DFT results

When rock-salt InP (Fm-3m) is calculated with HSE06, the unit cell volume (8 atoms) is 164.3 Å³ and the volume per atom is 20.54 Å³. We ran r²SCAN on SnGe2Si5C4 (Pm) and found that its cell volume is 169.4 Å³, its number of formula units Z is 1 and its volume per atom is 14.12 Å³. We ran r²SCAN on GaNi₂Ru (P4/mmm) (remark: doubtful) and found that its unit cell volume (Z = 1) is 48.85 Å³ and its volume per atom is 12.21 Å³. We ran PBEsol on CuNa₂CsS₂ (I4/mmm) and found that its unit cell volume is 328.2 Å³ and its number of atoms in the cell is 12. When GaP (gallium monophosphide) is calculated with r²SCAN, the cell volume is 162.1 Å³ and the number of formula units Z is 4. We ran r²SCAN+rVV10 on Ni₃WP₄ (P2₁/m) and found that its unit cell volume is 205.0 Å³, its number of atoms in the cell is 16 and its volume per atom is 12.81 Å³. When AuCa₂ (Cmce) is calculated with PBEsol, the unit cell volume is 392.0 Å³ and the number of formula units Z is 4. We ran LDA on TaNb₂HfN₄ (P3m1) and found that its unit cell volume (Z = 1) is 84.63 Å³ and its volume per atom is 10.58 Å³. When ordered Ba₀.₈Sr₀.₂O (I4/m) is calculated with r²SCANh, the cell volume (20 atoms) is 407.2 Å³. When Sn₄Au₄La₂SrBa (C2/m) is calculated with BEEF-vdW, the unit cell volume is 702.1 Å³, the number of formula units Z is 2 and the volume per atom is 29.26 Å³. When ZnHgSe2 (Cm) is calculated with r²SCAN+SOC, the unit-cell volume is 413.0 Å³, the number of formula units Z is 4 and the volume per atom is 25.81 Å³. We ran PBEsol on Ga₂CaSi₂ (P6₃/mmc) and found that its conventional cell volume (Z = 2) is 203.4 Å³ and its volume per atom is 20.34 Å³. We ran SevenNet-l3i5 (machine-learned potential) on VTi₃O₈ (Immm) and found that its unit cell volume is 254.7 Å³, its number of atoms in the cell is 24 and its volume per atom is 10.61 Å³. When Bi₂STeF₂ (P3m1) is calculated with optB88-vdW, the unit cell volume is 146.4 Å³ and the number of formula units Z is 1. We ran PBE+D3(BJ) on SnHfSe₂Te₂ (Pm) and found that its volume of the conventional unit cell (6 atoms) is 170.4 Å³. We ran PBEsol on WCr₃ (Immm) and found that its unit cell volume (Z = 2) is 99.13 Å³. When NiMnSe₂ (P3̄m1) is calculated with PBEsol, the unit cell volume (Z = 1) is 63.17 Å³ and the volume per atom is 15.79 Å³. We ran r²SCAN on ZrCrAgS₄ (Imma) and found that its volume of the conventional unit cell (Z = 4) is 575.7 Å³. When rock-salt gallium monoarsenide (Fm3̄m) is calculated with PBEsol, the unit cell volume (8 atoms) is 152.4 Å³. We ran r²SCAN on CdTa₈ (I4/mmm) and found that its cell volume (18 atoms) is 329.7 Å³. We ran PET-OMat-S (machine-learned potential) on ordered Ga₀.₂Al₀.₈P₀.₈As₀.₂ (R3m) and found that its unit cell volume (hexagonal axes, 30 atoms) is 641.5 Å³ and its volume per atom is 21.38 Å³. We ran r²SCAN on Mo₅TaHTe₆Se₂ (P3₁) and found that its unit-cell volume (45 atoms) is 1091 Å³ and its volume per atom is 24.24 Å³. We ran MACE-MPA-0 (machine-learned potential) on VGe2 (P6222) and found that its volume of the conventional unit cell (Z = 3) is 131.8 Å³. When AlIn₂As₃ (P3m1) is calculated with PET-OMat-S (machine-learned potential), the volume of the conventional unit cell is 165.0 Å³ and the number of formula units Z is 1.